## Mg₂CsP₃O₁₀ (Pbcn, orthorhombic)
r²SCAN results
C44: 33.7 GPa
C55: 21.5 GPa
C66: 27.1 GPa

## NaK₃Se₂ (Ibam, orthorhombic)
r2SCAN+rVV10 results
energy separation ΔE to the next valence band: 0.00 eV

## AuK₃Ge₄ (Pmmn, orthorhombic)
r2SCAN + spin-orbit coupling results
remark: The undoped crystal's own electrons and holes change the coefficient by 10 μV/K or more up to 10¹⁸ per cm³ at 900 K, and the second set's often at heavier doping and lower temperature too. Those values hang on the gap, and on giving electrons and holes the same relaxation time. r2SCAN usually makes a gap too narrow. HSE06 gives these bands a gap of 1.13 eV
intrinsic carrier concentration ni at T = 600 K: 2.6e+16 cm^-3
intrinsic carrier concentration ni at T = 900 K: 8.5e+17 cm^-3

## Ir₂NiFe (I4/mmm, tetragonal)
r²SCAN results
Bader volume averaged over Fe sites: 9.2 Å³
Bader volume averaged over Ni sites: 9.8 Å³
Bader volume averaged over Ir sites: 16.2 Å³

## Cs3LiMg2Cl8 (P-3m1)
r2SCAN+rVV10 results
ΔE_hull: 54 meV atom⁻¹
E_coh per atom: 3.56 eV atom⁻¹
density ρ: 2.91 g/cc

## wurtzite aluminum arsenide (P6₃mc, hexagonal), aluminum antisite on the arsenic site (Al_As), growth conditions giving the lowest defect formation energy
r2SCAN with HSE06 band edges results
midgap formation energy: 2.81 eV

## tetragonal strontium tungstate, +1.5% shear deformation between [001] and [100]
PBEsol results
CBM effective mass: 2.91 m_0

## Pd₆YNaO₈ (Pm-3, cubic)
r²SCAN results
L* value: 64
a* value: 11
b*: 0.00
CIELAB chroma C*: 11